When Ta<sub>3</sub>Mo (P4/nmm) is calculated with r2SCAN, the cell volume (Z = 2) is 138.5 Å³ and the volume per atom is 17.31 Å³.

When Cs<sub>2</sub>MgGeTe<sub>4</sub> (Fddd) is calculated with r2SCAN+rVV10, the unit cell volume (64 atoms) is 2586 Å³.

We ran revPBE+D3 on Ru2Ge3 (P-4c2) and found that its unit cell volume is 298.8 Å³ and its number of atoms in the cell is 20.

When Ti<sub>2</sub>CSn MAX phase is calculated with LDA, the volume of the conventional unit cell is 113.2 Å³ and the number of formula units Z is 2.